Computed values

With r2SCAN with HSE06 band edges, we obtain for interstitial N in YSi3N5 (P212121) (in the growth that favours it most) a formation energy with Fermi level at valence band top (charge +1) of 2.33 eV, a formation energy with Fermi level at valence band top (charge 0) of 4.56 eV, a formation energy with Fermi level at valence band top (charge -1) of 6.97 eV and a formation energy with Fermi level at valence band top (charge -3) of 12.94 eV.
With r2SCAN with HSE06 band edges, we obtain for the point defect P_Al in Ca3AlP3 (Pnma) (under the most favorable growth conditions for the defect) a formation energy with Fermi level at valence band top (charge +2) of 0.57 eV, a formation energy with Fermi level at valence band top (charge +1) of 1.09 eV, a formation energy with Fermi level at valence band top (charge 0) of 1.82 eV, a formation energy with Fermi level at valence band top (charge -1) of 3.18 eV and a formation energy with Fermi level at valence band top (charge -2) of 4.58 eV.
Calculations on O vacancy in Aurivillius-phase SrBi2Ta2O9 (Cmc21) (site 4a at 0 0.21 0.48, in the growth that favours it most) with r2SCAN with HSE06 band edges (remark: further charges may be stable) yield a formation energy with Fermi level at valence band top (charge +2) of -3.76 eV, a formation energy with Fermi level at valence band top (charge +1) of -0.01 eV and a formation energy with Fermi level at valence band top (charge 0) of 3.74 eV.
With r2SCAN+rVV10 with HSE06 band edges, we obtain for the point defect v_H in C21H14BrClN2 (P-1) (chemical potentials from equilibrium with the compound's decomposition products, position 2i, (x, y, z) = (0.3, 0.9, 0.09)) (remark: further charges may be stable) a formation energy with Fermi level at valence band top (charge +1) of 1.75 eV, a formation energy with Fermi level at valence band top (charge 0) of 2.31 eV and a formation energy with Fermi level at valence band top (charge -1) of 5.52 eV.
With r2SCAN+rVV10 with HSE06 band edges, we obtain for the point defect v_S in AgInSeS (I2_12_12_1) (under the most favorable growth conditions for the defect) (remark: further charges may be stable) a formation energy with Fermi level at valence band top (charge +2) of 1.05 eV, a formation energy with Fermi level at valence band top (charge 0) of 1.60 eV and a formation energy with Fermi level at valence band top (charge -1) of 2.92 eV.
Calculations on the point defect H_i in Cu2S (P4_32_12) (under the most favorable growth conditions for the defect) with r2SCAN with HSE06 band edges yield a formation energy with Fermi level at valence band top (charge -1) of 3.07 eV.
Calculations on the point defect Mg_Cd in MgCdSn2As4 (I-4) (under the most favorable growth conditions for the defect) with r2SCAN+rVV10 with HSE06 band edges yield a formation energy with Fermi level at valence band top (charge 0) of -0.03 eV.
Calculations on the point defect C_O in CaH2P2O7 (C2/c) (4e (0, 0.53, 0.25), under optimal growth conditions for forming this defect) with r2SCAN with HSE06 band edges (remark: further charges may be stable) yield a formation energy with Fermi level at valence band top (charge -2) of 14.18 eV.